{"formula": "(0 1 0)-oriented N2OSi2 surface", "sg": "Pbcn", "xc": "r²SCAN", "surface energy [J/m2]": 2.27}
{"formula": "(1 0 1)-oriented As2SbSn4 surface", "sg": "I-42m", "case": "10.5 Å slab", "xc": "r2SCAN+D3(BJ)", "surface energy [J/m2]": 0.55}
{"formula": "ordered In0.5Al0.5Sb", "sg": "I-42d", "xc": "HSE", "magnetic moment [μB/atom]": 0.00}
{"formula": "Co3FeKO12P3", "sg": "Pnnm", "xc": "r2SCAN+U", "μ_0M_s [T]": 0.33}
{"formula": "SbSe23Cl12", "sg": "Cm", "xc": "rVV10", "a-axis lattice constant [angstrom]": 14.23, "b [angstrom]": 11.02, "lattice parameter c [angstrom]": 12.75}
{"formula": "CoGe2LaMn", "sg": "I-4m2", "xc": "r²SCAN", "ρλ figure of merit along the worst transport axis [×10⁻¹⁶ Ω m²]": 242}
{"formula": "ordered Mg0.5Zn0.5SiP2", "sg": "I-4", "xc": "HSE", "enthalpy of formation [eV atom⁻¹]": -0.43}
{"formula": "ordered Cs0.75K0.25Cl", "sg": "Cmmm", "case": "V_{Cs}⁰ (site 1 of 2), simulation box of 32 atoms", "xc": "GGA-PBEsol", "calculated max. energy gap near E_F [eV]": 4.928, "calculated HOMO-LUMO energy gap ΔE_HL [eV]": 0.000}